Computed values

With r²SCAN+rVV10, we obtain for Pr2Y2BBr5 (C2/m) an energy above hull of 14 meV/atom, a states at Fermi level of 0.34 per eV per atom, an unenhanced Sommerfeld coefficient of 8.1 mJ/(mol K²) and a density of 4.95 g/cm³.
Calculations on Nb4Mo2Co7 (R3m) with PBEsol+DMFT yield an electronic heat capacity coefficient γ of 41.70 mJ/(mol K²).
Calculations on Ti6CN (P-31c) with r2SCAN meta-GGA yield a vibrational entropy (50 K) of 7.2 J/(mol K), a vibrational entropy (100 K) of 38.4 J/(mol K), a vibrational entropy (200 K) of 112.0 J/(mol K), a vibrational entropy (298 K) of 172.0 J/(mol K), a vibrational entropy (600 K) of 296.8 J/(mol K) and a vibrational entropy (1000 K) of 395.2 J/(mol K).
With r²SCAN+rVV10, we obtain for Fe(C3H6O)2(SCN)2 (P-1) a vibrational entropy (50 K) of 46 J/(mol K), a vibrational entropy (100 K) of 135 J/(mol K), a vibrational entropy (200 K) of 284 J/(mol K), a vibrational entropy (298 K) of 397 J/(mol K), a vibrational entropy (600 K) of 662 J/(mol K) and a vibrational entropy (1000 K) of 910 J/(mol K).
Calculations on Mn2CuSnGe (Pmma) with r2SCAN meta-GGA yield an energy above hull of 75 meV/atom, a cohesive energy of 3.55 eV/atom, a states at Fermi level of 0.40 per eV per atom, an unenhanced Sommerfeld coefficient of 4.70 mJ/(mol K²), a density of 7.54 g/cm³ and a formation energy with spin-orbit coupling of -0.046 eV/atom.
Calculations on full-Heusler Ba2AuSb with r²SCAN+rVV10 yield an isochoric heat capacity (50 K) of 72.0 J/(mol K), an isochoric heat capacity (100 K) of 90.8 J/(mol K), an isochoric heat capacity (200 K) of 97.6 J/(mol K), an isochoric heat capacity (298 K) of 98.8 J/(mol K), an isochoric heat capacity (600 K) of 99.6 J/(mol K) and an isochoric heat capacity (1000 K) of 99.6 J/(mol K).
With r²SCAN+DMFT at 600 K with a fixed double counting, we obtain for Ti2Co2NiCuInSn (Pmm2) (double counting: fixed, bands: r2scan, kelvin: 600) a magnetic ions' share of the states at the poorer edge of the gap by DMFT, taken as 0 if there is no gap or a wide band sets it of 0.00 % and an electronic heat capacity coefficient by DMFT of 28.8 mJ/(mol K²).
Calculations on Ru2Ni (C2/c) with PBEsol+DMFT yield an electronic heat capacity coefficient γ of 10.380 mJ/(mol K²).
Calculations on MgPb2SSe2 (P-3m1) with DFT (PBEsol) yield a lowest optical phonon at the zone centre (negative if imaginary) of 49.20 cm⁻¹, a mean linear thermal expansion coefficient at 300 K of 17.56 10⁻⁶/K, a thermal expansion coefficient across the c axis at 300 K of 15.95 10⁻⁶/K, a thermal expansion coefficient along the c axis at 300 K of 20.79 10⁻⁶/K, a mean Grüneisen parameter at 300 K of 1.943 and a heat capacity at constant pressure at 300 K of 149.40 J/(mol K).
Calculations on Pt2Au3 (R-3m) with r2SCAN meta-GGA yield an energy above hull of 25 meV/atom, a cohesive energy of 4.30 eV/atom, a states at Fermi level of 0.67 per eV per atom, an unenhanced Sommerfeld coefficient of 7.85 mJ/(mol K²), a density of 19.68 g/cm³ and a formation energy with spin-orbit coupling of 0.017 eV/atom.
Calculations on Fe3Pd6Al (P21/m) with r2SCAN meta-GGA yield an energy above hull of 41 meV/atom, a cohesive energy of 4.52 eV/atom, a states at Fermi level of 0.44 per eV per atom, an unenhanced Sommerfeld coefficient of 10.5 mJ/(mol K²) and a density of 9.79 g/cm³.
Calculations on SrCa3F8 (Pm-3m) with r2SCAN meta-GGA yield a vibrational entropy (50 K) of 12 J/(mol K), a vibrational entropy (100 K) of 64 J/(mol K), a vibrational entropy (200 K) of 188 J/(mol K), a vibrational entropy (298 K) of 288 J/(mol K), a vibrational entropy (600 K) of 484 J/(mol K) and a vibrational entropy (1000 K) of 634 J/(mol K).
With r²SCAN+rVV10, we obtain for glassy GeSbTeS (atomic ratio Ge:Sb:Te:S = 24:8:18:50) (remark: a learned potential made the glass) a vibrational entropy at 300 K of 4.31 k_B per atom and a zero-point energy of 35.4 meV/atom.
Calculations on Ge3N4 (I-43d) with r2SCAN meta-GGA yield an isochoric heat capacity (50 K) of 9.8 J/(mol K), an isochoric heat capacity (100 K) of 38.5 J/(mol K), an isochoric heat capacity (200 K) of 84.0 J/(mol K), an isochoric heat capacity (298 K) of 114.1 J/(mol K), an isochoric heat capacity (600 K) of 153.3 J/(mol K) and an isochoric heat capacity (1000 K) of 165.9 J/(mol K).
With r2SCAN meta-GGA, we obtain for LaYCu3 (Cmcm) an energy above hull of 13 meV/atom, a cohesive energy of 4.15 eV/atom, a states at Fermi level of 0.70 per eV per atom, an unenhanced Sommerfeld coefficient of 8.30 mJ/(mol K²) and a density of 6.60 g/cm³.
Calculations on CaY2Zn4Si4 (Immm) with r2SCAN meta-GGA yield an energy above hull of 37 meV/atom, a cohesive energy of 3.70 eV/atom, a states at Fermi level of 0.32 per eV per atom, an unenhanced Sommerfeld coefficient of 8.2 mJ/(mol K²) and a density of 4.79 g/cm³.